Formula, Symmetry, Functional, Result
BeHg4Te5, I-4, PBEsol, ω_max(Γ) of the simulation cell 419.5 1/cm
Zn8SO7, P3m1, PBEsol, ω_max(Γ) of the simulation cell 523.5 1/cm; ΔE_mix vs. P63mc ZnO and P63mc ZnS 42.11 meV/atom
RbLi2InBr5Cl, P1, r2SCAN, ω_max(Γ) of the simulation cell 281.9 1/cm; ΔE_mix vs. R-3 RbLi2InCl6 and R-3 RbLi2InBr6 0.880 meV/atom
H4MgCdO4, P1, r2SCAN, ω_max(Γ) of the simulation cell 3801 1/cm; ΔE_mix vs. Cm H2CdO2 and Cm H2MgO2 8.938 meV/atom
AlGa3O4, P1, r2SCAN, ω_max(Γ) of the simulation cell 725.9 1/cm; ΔE_mix vs. Imm2 GaO and Imm2 AlO -26.92 meV/atom
Y2GaP, C2/m, PET-OMat-S (machine-learned potential), ω_max(Γ) of the simulation cell 302.1 1/cm
AlGaSbBi, I212121, r2SCAN, ω_max(Γ) of the simulation cell 303.1 1/cm; ΔE_mix vs. P-4m2 Ga2SbBi and P-4m2 Al2SbBi 4.852 meV/atom
Hg2Te2Se3S, Cm, r²SCAN+D3(BJ), ω_max(Γ) of the simulation cell 305.6 1/cm